Simulation summary

| formula | symmetry | theory | result |
|---|---|---|---|
| Cu3Zn2S4 | Pm | PBEsol | volume of the conventional unit cell (18 atoms) 310.0 Å³ |
| AlAgSi2O6 | #42 | r2SCAN | cell volume V (Z = 8) 1487 Å³; volume per atom 18.59 Å³ |
| AgLi3Te | #176 | SevenNet-l3i5 (machine-learned potential) | unit cell volume 232.2 Å³; number of atoms in the cell 10 |
| CeBiCl6 | C2/m | r2SCAN+rVV10 | unit cell volume (Z = 2) 489.6 Å³ |
| TiAgCu4Co2 | #25 | EAM (force field) | cell volume (Z = 1) 105.9 Å³ |
| Bi2Po3 | #166 | vdW-DF-cx | unit cell volume (hexagonal axes, Z = 3) 539.9 Å³; volume per atom 35.99 Å³ |
| CdZn2O3 | P3m1 | MACE-MPA-0 (machine-learned potential) | unit-cell volume 82.94 Å³; number of formula units Z 1 |
| BeRu2Mg2B | #22 | r2SCAN | unit cell volume 660.5 Å³; number of atoms in the cell 48 |